YbTaO4 (P2/c) by HSE -> electronic permittivity 4.19, refractive index 2.05, birefringence 0.083, reflectance below the gap 0.118, electronic polarisability 8.78 Å³ per formula unit